We ran DFT-PBEsol on Ba2ZrTiN4 (I-4) and found that its lowest ω_opt(Γ) (< 0 if imaginary) is 100.1 cm-1, its direction-averaged optical dielectric constant is 7.403, its static refractive index n(0) averaged over directions is 2.721 and its signed birefringence (nε − nω) is -0.160.
When MnGaSi (I4/mmm) is calculated with PET-OMat-S (machine-learned potential), the lowest ω_opt(Γ) (< 0 if imaginary) is 79.84 cm-1.
When MgZr2Rh (P4mm) (+1.5% uniaxial strain along [110]) is calculated with DFT-r2SCAN, the lowest ω_opt(Γ) (< 0 if imaginary) is 122.4 cm-1.
We ran SevenNet-l3i5 (machine-learned potential) on Mn2CoGa (F-43m) (+2.4% biaxial strain in the (111) plane, other dimensions held) and found that its lowest ω_opt(Γ) (< 0 if imaginary) is 19.41 cm-1.
When B7P2Bi3Sb2 (R3m) (at 5 GPa) is calculated with SevenNet-l3i5 (machine-learned potential), the lowest ω_opt(Γ) (< 0 if imaginary) is 36.95 cm-1.
When RbNa2CuO2 (I4/mmm) is calculated with DFT-PBEsol, the lowest ω_opt(Γ) (< 0 if imaginary) is 48.88 cm-1, the direction-averaged optical dielectric constant is 3.595, the static refractive index n(0) averaged over directions is 1.896 and the signed birefringence (nε − nω) is 0.053.
When RuAl7 (Pmmm) is calculated with DFT-PBEsol, the lowest ω_opt(Γ) (< 0 if imaginary) is 106.2 cm-1.
When gray antimony (Sb) (+0.5% biaxial strain in the (11-20) plane) is calculated with SevenNet-l3i5 (machine-learned potential), the lowest ω_opt(Γ) (< 0 if imaginary) is 94.72 cm-1.